DFT results

DFT-LDA predicts that the FePtNi2(110) surface (Pmmm) (4.2 Å film) has a magnetic moment per atom of 1.17 μB per atom.

DFT (PBEsol) predicts that CsCl-type rhodium aluminide (at 6 GPa) has an elastic stiffness c44 of 132.6 GPa, a ν_VRH of 0.300, a longitudinal wave velocity of the polycrystalline aggregate of 6.783 km/s, a transverse wave speed c_T in a polycrystalline solid of 3.625 km/s and an elastic Debye temperature θ_D of 515.5 K.

r2SCAN meta-GGA predicts that PdCd2 (Pnma) (wavelength: 747, thickness: 10) has a minimum plasma frequency over polarization directions of 5.42 eV, a second-largest principal plasma energy ħω_p as a fraction of the largest of 0.71, a reflectance (747 nm) of 83 %, a −Re(ε)/Im(ε) at a wavelength of 747 nm of 1.52, a lightness L* of 90 and an a* (+ red, − green) of -2.

r2SCAN+rVV10 gives RbRhTe2 (R-3m) a magnetic moment per atom of 0.00 μB per atom.